Computed values

Crystal, Symmetry, Method, Remark, Result
V6BaO11, P63/mmc, vdW-DF3-opt2, -, unit cell volume 374.8 Å³; number of formula units Z 2
ZnAg2AsSe3S, P1, PET-MAD-S 1.6 (machine-learned potential), -, unit cell volume (8 atoms) 198.0 Å³; volume per atom 24.76 Å³
CuSe, P-3m1, r2SCAN meta-GGA, -, unit cell volume 157.5 Å³; number of formula units Z 4
gamma-Sn3N4, -, vdW-DF2, -, unit cell volume (Z = 8) 816.5 Å³
WN2, P-6m2, WC, -, unit cell volume (3 atoms) 28.49 Å³
V3Sc2Si4, P21/c, DFT (PBE), -, unit cell volume (Z = 2) 269.6 Å³
Ga2Mo3O12, R-3, r2SCAN meta-GGA, -, unit cell volume (hexagonal axes) 1676 Å³; number of atoms in the cell 102
NbN2, Cmce, r2SCAN meta-GGA, -, unit cell volume 319.0 Å³; number of atoms in the cell 24; volume per atom 13.29 Å³
calomel (HgCl), -, rev-vdW-DF2, -, unit cell volume 220.5 Å³; number of atoms in the cell 8
TiZnCu2Te4, I-4, r2SCAN meta-GGA, -, unit cell volume (16 atoms) 440.0 Å³
SnHg8Mg7Si16As32, I-4, r2SCANh, -, unit cell volume 3036 Å³; number of formula units Z 2
Tl2PBi, I-42d, HSEsol, -, unit cell volume 514.1 Å³; number of atoms in the cell 16; volume per atom 32.13 Å³
Tl2CuC2O6, P21/c, r2SCAN+U, -, unit cell volume 634.0 Å³; number of atoms in the cell 44; volume per atom 14.41 Å³
Al3N2As, Cm, r2SCAN meta-GGA, -, unit cell volume 334.4 Å³; number of formula units Z 4; volume per atom 13.93 Å³
B2 RuV, -, HSE06 hybrid DFT, -, unit cell volume (Z = 1) 26.18 Å³; volume per atom 13.09 Å³
AlGa3As4, Cm, PET-OMat-S (machine-learned potential), -, unit cell volume (16 atoms) 379.9 Å³
SbAsSe4, P21, r2SCAN+rVV10, -, unit cell volume (24 atoms) 643.2 Å³
HfZrPd2Cu2Al2, P-4m2, r2SCAN+SOC, -, unit cell volume 125.3 Å³; number of formula units Z 1
CdSrOSe, P63mc, DFT (PBEsol), -, unit cell volume 179.8 Å³; number of atoms in the cell 8
Zn4SeSTe2, Ama2, r2SCAN meta-GGA, -, unit cell volume 788.6 Å³; number of formula units Z 4
CrV, Pm-3m, AM05, -, unit cell volume (Z = 1) 23.74 Å³; volume per atom 11.87 Å³
Al8Cu2RhCo, P422, PET-OMat-S (machine-learned potential), -, unit cell volume (12 atoms) 178.2 Å³
Mn4AlLiSe8, F-43m, r2SCAN meta-GGA, not the ground state, unit cell volume 1212 Å³; number of atoms in the cell 56
Zr8CuRuRh2, I4/mmm, HSE06 hybrid DFT, -, unit cell volume (24 atoms) 459.0 Å³
Pt3Ni8W, Pm, r2SCAN meta-GGA, -, unit cell volume (Z = 1) 148.4 Å³
Mn2TbSi2, I4/mmm, r2SCAN meta-GGA, -, unit cell volume 166.3 Å³; number of formula units Z 2; volume per atom 16.63 Å³
spinel Ga2MnO4, -, r2SCAN meta-GGA, -, unit cell volume (Z = 8) 601.4 Å³
NbTaY2O8, C222, CHGNet 0.3.0 (machine-learned potential), -, unit cell volume 366.1 Å³; number of atoms in the cell 24; volume per atom 15.25 Å³
WTi2Si6, C222, SCAN+rVV10, -, unit cell volume 244.8 Å³; number of atoms in the cell 18
β-GaNaO2, -, r2SCAN meta-GGA, -, unit cell volume 209.6 Å³; number of formula units Z 4; volume per atom 13.10 Å³
Cs8CrO5N9F, P1, r2SCAN+rVV10, -, unit cell volume 548.6 Å³; number of atoms in the cell 24; volume per atom 22.86 Å³
NiPtGeSi, Pmc21, DFT (PBE), -, unit cell volume (Z = 2) 115.9 Å³; volume per atom 14.49 Å³